Calculated properties

1. Ba2CrNbO6 in #194: r²SCAN+U energy above hull 0.0 meV/atom, density 6.35 g/cm³
2. K2Pd3PtSe6 in #166: r²SCAN+rVV10 energy above hull 0.0 meV/atom, cohesive energy 3.83 eV/atom, density 5.97 g/cm³, formation energy with spin-orbit coupling -0.700 eV/atom
3. Cs2S2SeSn in #12: r²SCAN+rVV10 energy above hull 0.0 meV/atom, cohesive energy 3.46 eV/atom, density 3.98 g/cm³, formation energy with spin-orbit coupling -1.147 eV/atom
4. Li2O4SnSr in #121: r2SCAN meta-GGA energy above hull 48 meV/atom, cohesive energy 4.71 eV/atom, density 4.65 g/cm³, formation energy with spin-orbit coupling -2.257 eV/atom
5. C16H14Cl2N2 in P-1: r²SCAN+rVV10 energy above hull 283 meV/atom, cohesive energy 4.97 eV/atom, density 1.52 g/cm³
6. C6H4CuNO2 in Fdd2: r²SCAN+rVV10 energy above hull 247 meV/atom, cohesive energy 5.26 eV/atom, density 2.13 g/cm³
7. LiBrCl4 in P-1: r²SCAN+rVV10 energy above hull 60 meV/atom, cohesive energy 2.15 eV/atom, density 2.55 g/cm³
8. K6O4Sr in #186: r2SCAN meta-GGA energy above hull 30 meV/atom, cohesive energy 3.13 eV/atom, density 2.79 g/cm³
9. CuO6PtTe in #15: r2SCAN meta-GGA energy above hull 22 meV/atom, cohesive energy 4.01 eV/atom, density 7.87 g/cm³, formation energy with spin-orbit coupling -0.802 eV/atom
10. AgCuF6Zn in #163: r2SCAN meta-GGA energy above hull 17 meV/atom, cohesive energy 3.41 eV/atom, density 5.02 g/cm³
11. AgCd2ZnF8 in P-1: r2SCAN meta-GGA energy above hull 47 meV/atom, cohesive energy 3.31 eV/atom, density 5.42 g/cm³
12. FLaSe in #194: r²SCAN+rVV10 energy above hull 135 meV/atom, cohesive energy 5.85 eV/atom, density 5.23 g/cm³
13. KScP2S6 in Fdd2: r²SCAN+rVV10 energy above hull 0.0 meV/atom, cohesive energy 4.11 eV/atom, density 2.06 g/cm³
14. Li3Y3TiS8 in R-3m: r2SCAN meta-GGA energy above hull 19 meV/atom, cohesive energy 5.01 eV/atom, density 3.14 g/cm³
15. Ba2Ge5O18Si3 in #174: r2SCAN meta-GGA energy above hull 12 meV/atom, cohesive energy 5.64 eV/atom, density 4.43 g/cm³
16. BrCl3H2Sc2 in #156: r²SCAN+rVV10 energy above hull 3 meV/atom, cohesive energy 4.12 eV/atom, density 3.33 g/cm³
17. As2HO6P in #14: r²SCAN+rVV10 energy above hull 49 meV/atom, cohesive energy 4.50 eV/atom, density 3.44 g/cm³
18. Cs3LuO6Sb2 in #164: r2SCAN meta-GGA energy above hull 0.0 meV/atom, cohesive energy 4.48 eV/atom, density 5.78 g/cm³, formation energy with spin-orbit coupling -2.102 eV/atom
19. C28H32N16 in #2: r²SCAN+rVV10 energy above hull 244 meV/atom, cohesive energy 4.80 eV/atom, density 1.46 g/cm³
20. Sr3Co3O8 in Cm: r²SCAN+U energy above hull 63 meV/atom, density 5.41 g/cm³
21. O8PbPtS2 in #12: r2SCAN meta-GGA energy above hull 28 meV/atom, cohesive energy 4.35 eV/atom, density 5.61 g/cm³, formation energy with spin-orbit coupling -1.224 eV/atom
22. VFe4AlSi2 in R-3m: r2SCAN meta-GGA energy above hull 0.0 meV/atom, cohesive energy 4.89 eV/atom, density 6.95 g/cm³
23. Au2Br3ClRb6 in #12: r²SCAN+rVV10 energy above hull 45 meV/atom, cohesive energy 2.94 eV/atom, density 4.16 g/cm³, formation energy with spin-orbit coupling -1.390 eV/atom
24. Cd5Cl11Cs in #12: r²SCAN+rVV10 energy above hull 66 meV/atom, cohesive energy 2.78 eV/atom, density 3.86 g/cm³